DFT results

crystal	space group	theory	remark	harmonic mean of the directional hole effective masses [m_e]
ScInCaSe3 (scandium indium calcium selenide)	Cmcm, #63	HSE06	doubtful	0.957